DFT results

Within r²SCAN, Rh4Cu3Ge [I4/mmm] is found to have a single-crystal elastic constant C11 of 347 GPa, a single-crystal elastic constant C12 of 106 GPa, a single-crystal elastic constant C13 of 192 GPa, a single-crystal elastic constant C33 of 253 GPa, a single-crystal elastic constant C44 of 119 GPa and a single-crystal elastic constant C66 of 31.2 GPa.

Within r²SCAN+rVV10, LaCuTeSe [P2_1/c] is found to have a single-crystal elastic constant C11 of 82.4 GPa, a single-crystal elastic constant C12 of 40.9 GPa, a single-crystal elastic constant C13 of 45.1 GPa, a single-crystal elastic constant C22 of 127 GPa, a single-crystal elastic constant C23 of 45.9 GPa and a single-crystal elastic constant C33 of 91.2 GPa.

Within r²SCAN+rVV10, Ba2HfSeS3 [Immm] is found to have a single-crystal elastic constant C11 of 127 GPa, a single-crystal elastic constant C12 of 22.0 GPa, a single-crystal elastic constant C13 of 37.2 GPa, a single-crystal elastic constant C22 of 125 GPa, a single-crystal elastic constant C23 of 27.6 GPa and a single-crystal elastic constant C33 of 121 GPa.

Within r²SCAN, SmOsSi3 [I4mm] is found to have a single-crystal elastic constant C11 of 213 GPa, a single-crystal elastic constant C12 of 77.0 GPa, a single-crystal elastic constant C13 of 94.1 GPa, a single-crystal elastic constant C33 of 238 GPa, a single-crystal elastic constant C44 of 67.3 GPa and a single-crystal elastic constant C66 of 66.7 GPa.

cotunnite SrF2 was studied in r²SCAN, where its single-crystal elastic constant C44 equals 13.2 GPa, its single-crystal elastic constant C55 equals 36.1 GPa and its single-crystal elastic constant C66 equals 36.7 GPa.

C6H15AgF6N3P [P-1] was studied in r²SCAN+rVV10, where its single-crystal elastic constant C11 equals 31.9 GPa, its single-crystal elastic constant C12 equals 12.8 GPa, its single-crystal elastic constant C13 equals 17.7 GPa, its single-crystal elastic constant C22 equals 24.2 GPa, its single-crystal elastic constant C23 equals 14.3 GPa and its single-crystal elastic constant C33 equals 34.6 GPa.

Cr6CN2 [P-31m] was studied in r²SCAN, where its single-crystal elastic constant C11 equals 336 GPa, its single-crystal elastic constant C12 equals 70.6 GPa, its single-crystal elastic constant C13 equals 99.8 GPa, its single-crystal elastic constant C33 equals 325 GPa, its single-crystal elastic constant C44 equals 141 GPa and its single-crystal elastic constant C15 equals -10.4 GPa.

Within r²SCAN+U, NbVO4 [C2/m] is found to have a single-crystal elastic constant C11 of 273 GPa, a single-crystal elastic constant C12 of 137 GPa, a single-crystal elastic constant C13 of 108 GPa, a single-crystal elastic constant C22 of 352 GPa, a single-crystal elastic constant C23 of 97.7 GPa and a single-crystal elastic constant C33 of 300 GPa.